Calculated properties

Compound & Symmetry & Case & Theory & Remark & Result & measured \\
\hline
La3RhPdPtSn3 & P-6 & - & DFT (r2SCAN) & - & principal EFG component Vzz at the La site 6.03 ×10²¹ V/m²; asymmetry parameter η of the La EFG tensor 0.75; magnitude of the La quadrupole coupling constant 30.0 MHz; position of the highest-frequency peak in the lanthanum NQR spectrum 6.05 MHz; principal EFG component Vzz at the Rh site 2.88 ×10²¹ V/m²; asymmetry parameter η of the Rh EFG tensor 0.00 & - \\
NaCaTaO₄ & Cmcm & - & DFT (r2SCAN) & - & energy above the convex hull 75 meV atom⁻¹; E_coh 6.16 eV per atom; D_calc 4.85 g/cm^3; spin-orbit-corrected formation energy per atom -2.952 eV per atom & - \\
LaZnIn & P6₃/mmc & - & DFT (r2SCAN) & metallic, and in good metals electrons carry most of the heat & Pugh's ductility index (B/G) 2.48; longitudinal sound velocity 3.56 km/s; transverse sound velocity 1.82 km/s; average acoustic velocity 2.04 km/s; Debye characteristic temperature 207 K; theoretical minimum κL 0.47 W m-1 K-1 & - \\
RuOCl₂ & Immm & - & r2SCAN+rVV10 and HSE06 & - & εs 24.6 & - \\
SnO(SO₄) & C2/c & electron carriers & r2SCAN + SOC & - & peak relaxation-time-normalized power factor at 300 K 3.3 ×10¹⁰ W/(m K² s); peak relaxation-time-normalized power factor at 600 K 9.0 ×10¹⁰ W/(m K² s); peak relaxation-time-normalized power factor at 900 K 16 ×10¹⁰ W/(m K² s) & - \\
Ni₂Pt & Cmcm & - & DFT (r2SCAN) & - & elastic constant C11 296 GPa; elastic constant C12 186 GPa; elastic constant C13 190 GPa; elastic constant C22 321 GPa; elastic constant C23 184 GPa; elastic constant C33 326 GPa & - \\
Pb4(BO3)2(SO4) & P21/c & - & r2SCAN shifted to the HSE06 gap & - & refractive index at 589 nm nearly normal to the bc plane 2.00; refractive index nb at 589 nm 2.02; refractive index (589 nm, 6° from c) 2.07 & - \\
CaZn(CO3)2 & R-3 & at 600 K & DFT (r2SCAN) & - & κ_lat 2.4 W m-1 K-1; lattice contribution to thermal conductivity in the isotopically pure limit 2.4 W m-1 K-1; polycrystalline lattice thermal conductivity (100 nm grain size) 2.1 W m-1 K-1; thermal diffusivity due to phonons 0.73 mm²/s; CV per unit volume 3.21 MJ/(m³ K); mode-heat-capacity-weighted average anharmonic linewidth as a percentage of frequency 6.0 & - \\
Pt₂CuAu₈ & C2/m & - & DFT (r2SCAN) & - & absorptive part of the interband relative permittivity at 3 eV 9.4; absorptive part of the interband relative permittivity at 5 eV 5.2 & - \\
TiFe6Ge4Si2 & P6/mmm & +3% uniaxial strain along [1-100], other dimensions held & PET-OMat-S (machine-learned potential) & - & elastic strain energy 8.038 meV atom⁻¹; σ_uniaxial (tensile > 0) 6.559 GPa & - \\
Pd2Al3 & I4/mmm & - & DFT (r2SCAN) & - & CIELAB lightness 80; color coordinate a* -3; CIE 1976 b* coordinate 2; C* 3 & - \\
BaMnO2Br & Cmcm & at 600 K & r2SCAN+U & - & lattice thermal conductivity κL in the a direction 1.9 W m-1 K-1; b-axis lattice thermal conductivity 0.68 W m-1 K-1; LTC along the c-axis 4.6 W m-1 K-1 & - \\
Sr₂SiS₈O₂₈ & P2₁/c & - & DFT (r2SCAN) & - & cell volume per atom 14.3 Å3/atom & - \\
spinel FeCr₂S₄ & Fd-3m & - & optB86b-vdW & - & lattice parameter a 9.826 Å & a = 9.995 Å (spinel) \\
Ca₂Zr₃O₈ & P-1 & (201)-oriented surface & DFT (r2SCAN) & - & surface energy 1.02 J m-2 & - \\
VCoSi & P6₃mc & - & DFT (r2SCAN) & - & ΔHf -0.47 eV per atom & - \\